Cr3ReB4 (No. 44) | PBE | cell volume (Z = 2): 141.0 Å³
TaNbC2 (P-6) | PBEsol | cell volume: 143.2 Å³ | number of formula units Z: 3
Ca2CuGa3Al4 (No. 115) | r2SCAN | cell volume V: 192.2 Å³ | number of formula units Z: 1
BaCuSnSb (No. 63) | MACE-MPA-0 (machine-learned potential) | unit cell volume: 449.5 Å³ | number of formula units Z: 4 | volume per atom: 28.10 Å³